First-principles data

With r2SCAN + SOC, we obtain for RuCoNb6 [Pm-3, cubic] a mL(Co) with spins along the a direction of 0.089 Bohr magnetons. With r2SCAN+rVV10, we obtain for BiHgEuK [F-43m, cubic] an E_above_hull of 21 meV/atom, a cohesive energy Ec of 2.33 eV/atom, a mass per unit volume of 7.76 g cm⁻³ and an energy of formation including the spin-orbit interaction of -0.679 eV/atom. With r2SCAN, we obtain for Y2Sc [C2/m] a magnetization M of 0.00 μB/atom. With HSE06, we obtain for Ir substituting for Sb in Y3SbO7 [Cmcm] (1 in 4) a calculated maximum gap around the Fermi energy of 2.217 eV, a calculated gap between the highest occupied and lowest unoccupied levels of 1.781 eV, a net spin magnetic moment per cell of 2 Bohr magnetons and a largest atomic spin magnetic moment of 1.104 Bohr magnetons. With r2SCAN + SOC, we obtain for CaReO3 [Imm2] a valence-band spin splitting Δv of 4 meV and a conduction band spin-splitting energy of 14 meV. Calculations on RuNaCsF6 [P312, trigonal] with r2SCAN yield a μ0M of 0.13 T. Calculations on AuCu5Ge [Cmmm, orthorhombic] with r2SCAN yield a Ge 4p electron count per atom (filled states) of 3.3 and a band center ε_4p − EF of occupied Ge states of -3.82 eV. With r2SCAN, we obtain for Au2InGa2 [P63/mmc] an a-axis resistivity at room temperature of 9.8 μΩ·cm and an electrical resistivity along the c axis at room temperature of 22 μΩ·cm.